Simulation summary

1. Ba3V1.5Nb0.5O8 [R-3m], random alloy: r2SCAN mean nearest neighbour distances (V–O) 1.71 Å, mean nearest neighbour distances (Nb–O) 1.84 Å
2. YxHo1−xN (x = 0.492) [#225], configurationally random alloy: r2SCAN mean nearest neighbour distances (Y–N) 2.44 Å, mean nearest neighbour distances (Ho–N) 2.43 Å
3. Sc3.875Al0.125C3 [#220], configurationally random alloy: r2SCAN mean nearest neighbour distances (Sc–C) 2.25 Å, mean nearest neighbour distances (Al–C) 2.02 Å
4. Mg2Si0.257Sn0.743 [#225], configurationally random alloy: r2SCAN mean nearest neighbour distances (Mg–Si) 2.80 Å, mean nearest neighbour distances (Mg–Sn) 2.91 Å
5. ScxY1−xAlO3 (x = 0.25) [#62], configurationally random alloy: r2SCAN mean nearest neighbour distances (Sc–O) 2.32 Å, mean nearest neighbour distances (Y–O) 2.39 Å
6. LaTi0.25Y0.75O3 [Pnma], random alloy: r²SCAN+U mean nearest neighbour distances (Ti–O) 2.10 Å, mean nearest neighbour distances (Y–O) 2.25 Å
7. Sr(O1−xNx)2 (x = 0.25) [#139], configurationally random alloy: r2SCAN mean nearest neighbour distances (O–O) 1.49 Å, mean nearest neighbour distances (O–N) 1.39 Å, mean nearest neighbour distances (N–N) 1.20 Å
8. (CoxCu1−x)2MnSn (x = 0.75) [#225], configurationally random alloy: r2SCAN mean nearest neighbour distances (Co–Mn) 2.60 Å, mean nearest neighbour distances (Co–Sn) 2.61 Å, mean nearest neighbour distances (Cu–Mn) 2.65 Å, mean nearest neighbour distances (Cu–Sn) 2.64 Å
9. BexAg1−xSe (x = 0.967) [#216], configurationally random alloy: r2SCAN mean nearest neighbour distances (Be–Se) 2.24 Å, mean nearest neighbour distances (Ag–Se) 2.52 Å
10. InAlO3 [#167], configurationally random alloy: r2SCAN mean nearest neighbour distances (In–O) 2.17 Å, mean nearest neighbour distances (Al–O) 1.97 Å